hcp Hf, isolated Ta solute atom by r²SCAN -> heat of solution of Ta on Hf's site 0.62 eV, heat of solution of Ta on Hf's site at saturation 0.62 eV, change of volume by one atom of Ta on Hf's site -4.5 Å³